Computed values

BaPb2F6 (I4/mmm, No. 139) by PBE0 => cell volume V (18 atoms) 329.4 Å³
Ca3Th2PuAs6 (C2/m) by r²SCAN+rVV10 => cell volume V (24 atoms) 642.2 Å³
rhombohedral gallium fluoride by HSE06+D3 => unit cell volume (hexagonal axes) 279.4 Å³, number of atoms in the cell 24
La5YO9 (P3m1, No. 156) by r²SCAN+rVV10 => volume of the conventional unit cell 236.6 Å³, number of atoms in the cell 15, volume per atom 15.78 Å³